ordered SrPt2Sn1.5Ge0.5 (P-4m2) was studied in DFT (r2SCAN), where its ρλ along the worst axis equals 56.2 ×10⁻¹⁶ Ω m².
Lu4Zr3O12 (P-1) was studied in hybrid DFT (HSE06), where its theoretical direct band gap equals 5.91 eV, its theoretical band gap including spin-orbit coupling equals 5.88 eV and its theoretical spin-orbit-corrected direct band-gap energy equals 5.89 eV.
Within r2SCAN with HSE06 band edges, YCu2 deposited on Ge(001) (remark: this method failed its lab check) is found to have a Schottky barrier to the conduction band of 0.25 eV and a Schottky barrier to the valence band of 0.40 eV.
Ti3GaC2 MAX phase (T = 300 K) was studied in DFT (r2SCAN), where its 50% quantile of the κL-weighted phonon frequency distribution equals 123 cm-1 and its 90% quantile of the κL-weighted phonon frequency distribution equals 263 cm-1.
NbPtPd4(100) (Cmmm) (slab thickness = 7.8 Å) was studied in rev-vdW-DF2, where its D(E) averaged from about 0.2 eV below to about 0.2 eV above EF equals 0.720 states/eV per atom.
Within r2SCAN+rVV10, La3Se4 (I-43d) is found to have a root-mean-square displacement of La along one axis at 0 K of 0.039 Å and a root-mean-square displacement of Se along one axis at 0 K of 0.043 Å.
Ir-193 Mossbauer data on ordered IrSn0.75Ge0.25 (Pm) was studied in DFT (r2SCAN), where its ⟨δ⟩ relative to Ir metal equals -0.40 mm/s.
Within DFT (r2SCAN), NaSmS2 (R-3m) is found to have an occupation n_5d per Sm atom of 1.8, an occupation n_3p per S atom of 4.9 and an occupied S 3p band center relative to the valence band maximum of -1.39 eV.
Within DFT (r2SCAN), a (101) slab of itsiite (Ba2CaSi4B2O14) (SiO termination above O) is found to have a Δz of surface O (positive away from the slab center) of -0.18 Å and a Δz of surface Si (positive away from the slab center) of -0.56 Å.
V5Mo (P4/mmm) was studied in hybrid DFT (HSE06) (remark: without LO-TO splitting), where its highest-frequency Γ mode without LO–TO splitting equals 287 cm-1.
Within DFT (r2SCAN), Sr2CuInO3S (P4/nmm) is found to have an in-plane electron effective mass m*ab of 0.25 m₀ and an electron effective mass me* along the c direction of 0.34 m₀.
Within DFT (PBEsol), MgIn2Te4 (magnesium indium telluride) (I-42m) is found to have a minimum optical phonon frequency ω_min at the Γ point (imaginary modes negative) of 46.38 cm-1.
Within r2SCAN + spin-orbit coupling, negative charge carriers (e⁻) in AgSbF6 (silver(I) hexafluoroantimonate) (Ia-3) is found to have a thermopower at 600 K for a doping level of 1e+18 cm⁻³ of -508 uV/K, a thermopower at 600 K for a doping level of 1e+19 cm⁻³ of -312 uV/K and a thermopower at 600 K for a doping level of 1e+20 cm⁻³ of -133 uV/K.
Within DFT-LDA, beta-plumbic oxide (P4_2/mnm) is found to have a minimum optical phonon frequency ω_min at the Γ point (imaginary modes negative) of -48.80 cm-1.
Within r2SCAN+rVV10, CaGaAlSe4 (P4/nbm) is found to have a bandgap pressure coefficient αP of -13.0 meV/GPa, a theoretical dE_g/d ln V of 0.51 eV, a theoretical logarithmic volume derivative of the minimum direct bandgap of 0.77 eV and an inverse volume compressibility of 38.8 GPa.
Within TM, SnZr3SSe7 (P3m1) is found to have an electron effective mass m* of 0.47 m₀.
SnGe4Si7 (Cm) (-3% (010) biaxial strain) was studied in DFT (PBEsol), where its theoretical band-gap energy equals 0.00 eV.
Within r2SCAN with HSE06 band edges, a vacant O site (Va_O) in ordered Mg0.75Zn0.25O (P4/mmm) (Wyckoff position 1d (0.5, 0.5, 0.5)) is found to have a FWHM at room temperature of the luminescence from electron capture by a centre of charge +2 of 0.63 eV.
Experiment gives AgInSe2 (I-42d) a linear thermal expansion coefficient of 1.9 10⁻⁶/K (300 K). AgInSe2 (AISe) (R-3m) was studied in DFT (r2SCAN), where its direction-averaged coefficient of linear thermal expansion (CLTE) at room temperature equals 23.0 ×10⁻⁶ K⁻¹, its full-QHA average linear expansion coefficient α at room temperature equals 29.0 ×10⁻⁶ K⁻¹, its electronic contribution to the thermal expansion coefficient equals -0.1 ×10⁻⁶ K⁻¹, its mode-averaged Grüneisen parameter ⟨γ⟩ at room temperature equals 2.48, its (∂P/∂T)_V at room temperature equals 4.5 MPa/K and its ZPE-induced relative change in equilibrium volume equals 0.46 % of volume.
Ti6In2N (P-3m1) was studied in DFT (r2SCAN), where its elastic tensor component C11 equals 200 GPa, its elastic tensor component C12 equals 74.2 GPa, its elastic tensor component C13 equals 69.1 GPa, its elastic tensor component C33 equals 252 GPa, its elastic tensor component C44 equals 63.5 GPa and its elastic tensor component C14 equals -14.5 GPa.
AlTiO3 (P1) was studied in r2SCAN+U, where its linear strain along a (%) per 1% increase in volume equals 0.33, its Δb/b (%) per 1% ΔV/V equals 0.37 and its percent change in lattice parameter c per 1% change in volume equals 0.35.
Within r2SCAN+rVV10, C7H5BrO2 (P21/c) is found to have a principal EFG component Vzz at the Br site of 73.5 ×10²¹ V/m², an asymmetry parameter of the electric field gradient at Br of 0.11, a size of the Br NMR quadrupolar coupling CQ of 549 MHz and a highest nuclear quadrupole resonance frequency of bromine of 275 MHz.
SrAg2F6 (Cmcm) was studied in hybrid DFT (HSE06), where its theoretical direct band gap equals 2.98 eV.
SrSnTe2 (P4/mmm) was studied in r2SCAN+rVV10, where its bandgap pressure coefficient αP equals -52.6 meV/GPa, its theoretical dE_g/d ln V equals 2.16 eV, its theoretical logarithmic volume derivative of the minimum direct bandgap equals 2.16 eV and its inverse volume compressibility equals 41.1 GPa.